Computed values

* HfZrSn2Se8 (P-1, #2): PET-OMat-S (machine-learned potential) (remark: doubtful: it includes the strain energy of another functional's geometry) energy of mixing from ZrSnSe4 and HfSnSe4 in the C2/m structure -0.009 meV/atom